We ran HSE06, with r2SCAN's spin-orbit correction and a shift set by hand on GeSSeSn (#11) (wavelength: 670, thickness: 2500, diameter: 30, bias: 5, gap: HSE06, bands: semilocal, shift: 0.36) (remark: with an input set by hand) and found that its calculated absorber energy bandgap (Eg) in the photodiode is 1.63 eV.